| Compound | Symmetry | Theory | Result |
|---|---|---|---|
| zirconium dialuminide (ZrAl2) | P63/mmc | r²SCAN | mean net atomic charge of Zr from Bader analysis 0.95 e; mean net atomic charge of Al from Bader analysis -0.47 e |
| Pd3BiSb2 | Cmcm | r²SCAN | mean net atomic charge of Pd from Bader analysis -0.41 e; mean net atomic charge of Bi from Bader analysis 0.45 e; mean net atomic charge of Sb from Bader analysis 0.39 e |
| MgNiSn2 | Cmmm | r²SCAN | mean net atomic charge of Mg from Bader analysis 1.48 e; mean net atomic charge of Ni from Bader analysis -1.21 e; mean net atomic charge of Sn from Bader analysis -0.14 e |
| BaGaN | C2/m | r²SCAN | mean net atomic charge of Ba from Bader analysis 1.32 e; mean net atomic charge of Ga from Bader analysis -0.58 e; mean net atomic charge of N from Bader analysis -0.74 e |
| Sr2Pt3Zn4In | P-4m2 | r²SCAN | mean net atomic charge of Sr from Bader analysis 1.42 e; mean net atomic charge of Pt from Bader analysis -1.28 e; mean net atomic charge of Zn from Bader analysis 0.20 e; mean net atomic charge of In from Bader analysis 0.20 e |
| TaCo3In2 | P4/mmm | r²SCAN | mean net atomic charge of Ta from Bader analysis 1.11 e; mean net atomic charge of Co from Bader analysis -0.54 e; mean net atomic charge of In from Bader analysis 0.25 e |
| C10H7NO2 | P-1 | r2SCAN+rVV10 | mean net atomic charge of C from Bader analysis 0.29 e; mean net atomic charge of H from Bader analysis 0.09 e; mean net atomic charge of O from Bader analysis -1.17 e; mean net atomic charge of N from Bader analysis -1.21 e |
| RbPb2InCl8 | P2/m | r2SCAN+rVV10 | mean net atomic charge of Rb from Bader analysis 0.86 e; mean net atomic charge of Pb from Bader analysis 1.36 e; mean net atomic charge of In from Bader analysis 1.76 e; mean net atomic charge of Cl from Bader analysis -0.67 e |
| VAgZn2 | P4/mmm | r²SCAN | mean net atomic charge of V from Bader analysis 0.63 e; mean net atomic charge of Ag from Bader analysis -0.23 e; mean net atomic charge of Zn from Bader analysis -0.20 e |
| Cs2TiSb2 | Ibam | r2SCAN+rVV10 | mean net atomic charge of Cs from Bader analysis 0.73 e; mean net atomic charge of Ti from Bader analysis 1.34 e; mean net atomic charge of Sb from Bader analysis -1.40 e |
| cubic strontium hafnium oxide | Pm-3m | r²SCAN | mean net atomic charge of Sr from Bader analysis 1.65 e; mean net atomic charge of Hf from Bader analysis 2.69 e; mean net atomic charge of O from Bader analysis -1.44 e |
| BaSrCl4 | R-3m | r2SCAN+rVV10 | mean net atomic charge of Ba from Bader analysis 1.62 e; mean net atomic charge of Sr from Bader analysis 1.66 e; mean net atomic charge of Cl from Bader analysis -0.82 e |
| MnPuF6 | Fm-3m | r2SCAN+U | mean net atomic charge of Mn from Bader analysis 1.75 e; mean net atomic charge of Pu from Bader analysis 2.75 e; mean net atomic charge of F from Bader analysis -0.75 e |
| CsRb2CrCl6 | P21/c | r2SCAN+U+rVV10 | mean net atomic charge of Cs from Bader analysis 0.87 e; mean net atomic charge of Rb from Bader analysis 0.87 e; mean net atomic charge of Cr from Bader analysis 1.69 e; mean net atomic charge of Cl from Bader analysis -0.72 e |
| SrPdAl6 | P4/mmm | r²SCAN | mean net atomic charge of Sr from Bader analysis 1.30 e; mean net atomic charge of Pd from Bader analysis -3.34 e; mean net atomic charge of Al from Bader analysis 0.34 e |
| Tl2HgPaBr6 | P1 | r2SCAN+rVV10 | mean net atomic charge of Tl from Bader analysis 0.68 e; mean net atomic charge of Hg from Bader analysis 0.04 e; mean net atomic charge of Pa from Bader analysis 2.31 e; mean net atomic charge of Br from Bader analysis -0.62 e |
| Pr8C8Cl5 | P21/c | r²SCAN | mean net atomic charge of Pr from Bader analysis 1.71 e; mean net atomic charge of C from Bader analysis -1.18 e; mean net atomic charge of Cl from Bader analysis -0.85 e |
| Sr2N2Br | C2/c | r²SCAN | mean net atomic charge of Sr from Bader analysis 1.45 e; mean net atomic charge of N from Bader analysis -1.03 e; mean net atomic charge of Br from Bader analysis -0.86 e |
| Ta2V3Co | R-3m | r²SCAN | mean net atomic charge of Ta from Bader analysis 0.40 e; mean net atomic charge of V from Bader analysis 0.18 e; mean net atomic charge of Co from Bader analysis -1.35 e |
| Rb2InP | Amm2 | r2SCAN+rVV10 | mean net atomic charge of Rb from Bader analysis 0.71 e; mean net atomic charge of In from Bader analysis -0.06 e; mean net atomic charge of P from Bader analysis -1.36 e |
| HfCrRh14 | P4/mmm | r²SCAN | mean net atomic charge of Hf from Bader analysis 1.76 e; mean net atomic charge of Cr from Bader analysis 1.02 e; mean net atomic charge of Rh from Bader analysis -0.20 e |
| Tl2Pb2O3 | C2/c | r²SCAN | mean net atomic charge of Tl from Bader analysis 0.60 e; mean net atomic charge of Pb from Bader analysis 1.22 e; mean net atomic charge of O from Bader analysis -1.21 e |
| Ba5Si2Sb | I4/mcm | r²SCAN | mean net atomic charge of Ba from Bader analysis 1.10 e; mean net atomic charge of Si from Bader analysis -1.68 e; mean net atomic charge of Sb from Bader analysis -1.97 e |
| LaAl3(BO3)4 | R32 | r²SCAN | mean net atomic charge of La from Bader analysis 2.23 e; mean net atomic charge of Al from Bader analysis 2.61 e; mean net atomic charge of B from Bader analysis 2.43 e; mean net atomic charge of O from Bader analysis -1.65 e |